1. GeSc2Se4 in Fd-3m, (100) slab: r²SCAN specific surface energy 0.46 J/m^2
2. MnNiO4Ti in P4322: r²SCAN+U bulk modulus 170 GPa
3. SrZnO2 (strontium zinc oxide) in Pnma: r²SCAN cV(298 K) 0.458 kJ/(kg K)
4. amorphous Ta2O5–Ga2O3–Nb2O5 (76 mol% Ta2O5, 13 mol% Ga2O3, 11 mol% Nb2O5): r²SCAN (remark: a learned potential made the glass) static relative permittivity εr 17.221
5. Y12Cu6Ga in Im-3: r²SCAN N_4d(EF) of Y in states/(eV·Y atom) 0.49, N_3d(EF) of Cu in states/(eV·Cu atom) 0.068, N_4s(EF) of Ga in states/(eV·Ga atom) 0.020, N_4p(EF) of Ga in states/(eV·Ga atom) 0.18
6. film of Pb(001) on B-terminated aluminium diboride-structured TiB2(0001): r²SCAN+rVV10 W_sep 2.12 J/m^2, work of adhesion Wad (at most 2γ_metal) 0.93 J/m^2, contact angle 0 deg, interlayer distance at the interface 2.29 Å
7. C4H6CdClN2O4P in P-1: r²SCAN+rVV10 averaged Cl self-IFC 60 N/m
8. BMnNi2O5 in Pbam: r²SCAN+U separation of the two highest valence bands in the VBM spin channel 0.00 eV